DFT results

Q: What does DFT (r2SCAN) give for TiRh2Al8 (Immm)?
A: The intensity reflection coefficient at 450 nm is 50 %, the intensity reflection coefficient at 550 nm is 49 %, the intensity reflection coefficient at 633 nm is 51 % and the intensity reflection coefficient at 650 nm is 51 %.

Task: estimate the DFT (r2SCAN) result for ScPt5 (Cmmm).
Answer: intensity reflection coefficient at 450 nm 59 %, intensity reflection coefficient at 550 nm 59 %, intensity reflection coefficient at 633 nm 60 % and intensity reflection coefficient at 650 nm 60 %

Task: estimate the DFT (r2SCAN) result for La3Ir2Ga4 (C2/m).
Answer: intensity reflection coefficient at 450 nm 45 %, intensity reflection coefficient at 550 nm 47 %, intensity reflection coefficient at 633 nm 56 % and intensity reflection coefficient at 650 nm 57 %

Q: What does DFT (r2SCAN) give for WRu2Ir (Ama2)?
A: The intensity reflection coefficient at 450 nm is 62 %, the intensity reflection coefficient at 550 nm is 62 %, the intensity reflection coefficient at 633 nm is 60 % and the intensity reflection coefficient at 650 nm is 59 %.

Q: What does DFT (r2SCAN) give for Hf3Rh5 (Cmmm)?
A: The intensity reflection coefficient at 450 nm is 47 %, the intensity reflection coefficient at 550 nm is 51 %, the intensity reflection coefficient at 633 nm is 53 % and the intensity reflection coefficient at 650 nm is 54 %.

Task: estimate the DFT (r2SCAN) result for SrZrPd6 (P4/mmm).
Answer: intensity reflection coefficient at 450 nm 53 %, intensity reflection coefficient at 550 nm 60 %, intensity reflection coefficient at 633 nm 54 % and intensity reflection coefficient at 650 nm 53 %

Task: estimate the DFT (r2SCAN) result for ZrMnCoP2 (I-4m2).
Answer: intensity reflection coefficient at 450 nm 44 %, intensity reflection coefficient at 550 nm 46 %, intensity reflection coefficient at 633 nm 45 % and intensity reflection coefficient at 650 nm 46 %

Q: What does r2SCAN+rVV10 give for Sc2SeBr2 (R-3m)?
A: The intensity reflection coefficient at 450 nm is 10 %, the intensity reflection coefficient at 550 nm is 57 %, the intensity reflection coefficient at 633 nm is 47 % and the intensity reflection coefficient at 650 nm is 48 %.